First-principles data

At the MACE-MPA-0 (machine-learned potential) level, intermetallic NbMoNi3Al3 (space group Pmm2, #25) shows a unit-cell volume of 107.5 Å³, a number of atoms in the cell of 8 and a volume per atom of 13.43 Å³. According to SevenNet-l3i5 (machine-learned potential), NaCO3 (space group R-3c, #167) has a unit-cell volume (hexagonal axes) of 404.9 Å³ and a number of atoms in the cell of 30. According to EAM (force field), MoCo2Pt (space group I-4m2) has a unit-cell volume (Z = 2) of 105.4 Å³. According to rVV10, PdN2O6 (space group P21/c) has a unit-cell volume (Z = 2) of 221.4 Å³. According to r2SCAN, sperrylite (PtAs2) has a unit-cell volume of 217.0 Å³ and a number of atoms in the cell of 12. According to r2SCAN, cesium strontium palladium antimonide (CsSrPd3Sb3) (space group C2/m, #12) has a unit-cell volume (32 atoms) of 864.3 Å³. At the r2SCAN level, intermetallic CsNa4Au (space group I4/mcm, #140) shows a unit-cell volume of 1048 Å³, a number of atoms in the cell of 24 and a volume per atom of 43.67 Å³. At the r2SCAN level, AcBr3 (space group R-3c) shows a unit-cell volume (hexagonal axes, Z = 6) of 984.7 Å³.